DFT results

DFT (r2SCAN) predicts that Nb<sub>5</sub>AlSn<sub>2</sub> [I4/mcm] has an absorption of a small sphere in water (400 to 700 nm) of 13 μm²/μm³ and an absorption of a small sphere in water (700 to 1350 nm) of 4.7 μm²/μm³. DFT (r2SCAN) gives ScPd<sub>12</sub>Bi<sub>3</sub> [P4/mmm] an absorption of a small sphere in water (400 to 700 nm) of 12 μm²/μm³ and an absorption of a small sphere in water (700 to 1350 nm) of 3.9 μm²/μm³. r²SCAN+rVV10 predicts that Ge<sub>5</sub>AsTe<sub>4</sub> [I4/mmm] has an absorption of a small sphere in water (400 to 700 nm) of 6.2 μm²/μm³ and an absorption of a small sphere in water (700 to 1350 nm) of 1.2 μm²/μm³. DFT (r2SCAN) predicts that Ni<sub>2</sub>Ir [I4/mmm] has an absorption of a small sphere in water (400 to 700 nm) of 11 μm²/μm³ and an absorption of a small sphere in water (700 to 1350 nm) of 2.6 μm²/μm³.